DFT results

r²SCAN+rVV10 run on C49 ZrSi2(010) on cubic SrTe(100) finished: minimum distance across the interface d_min = 3.00 Å, interface dipole Δ = 1.39 eV
r2SCAN run on CuLa2O6Pd (R-3) (remark: has imaginary modes) finished: phonon ω_min (imaginary modes negative) = -23 cm-1
r2SCAN run on AgMg2Sn (P2_1/m) finished: atomic volume = 21.3 A^3/atom
r2SCAN run on As2Ga4In3P5 (R3m), +1.5% biaxial strain in the (0001) plane finished: atomic volume = 23.8 A^3/atom
r²SCAN+U+rVV10 shifted to the HSE06 gap run on Cl8Co2RbSn (R-3) finished: refractive index at 589 nm (E ⊥ c) = 2.07, refractive index along the c axis at 589 nm = 2.10
r²SCAN+rVV10 run on zirconium trichloride (ZrCl3) (C2/m) finished: elastic stiffness C44 = 7.4 GPa, elastic stiffness C55 = 3.9 GPa, elastic stiffness C66 = 17.7 GPa, elastic stiffness C15 = -0.3 GPa, elastic stiffness C25 = -2.0 GPa, elastic stiffness C35 = -1.1 GPa
HSE06 run on Ge2LaMgZn2 (P-3m1) finished: N(E) within ~0.2 eV of EF = 0.257 states/eV per atom
r2SCAN run on MgCrO4 (Cmcm), (112) surface, ending in O over O, from the bulk band edges finished: VBM depth below vacuum = 8.41 eV